compound & symmetry & method & remark & result \\
\hline
MnAu$_{4}$ & No. 87 & DFT (PBE) & - & magnetic moment 4.16 μB per formula unit \\
VSnSe$_{4}$ & No. 164 & DFT-LDA & another spin order may be lower & net moment 1.14 μB/formula unit \\
ZrFe$_{4}$As$_{2}$ & No. 136 & DFT (r2SCAN) & - & net moment 9.85 μB/formula unit \\
LiSn2Se3 & Immm & r²SCAN+rVV10 & - & net moment 0.00 μB per formula unit \\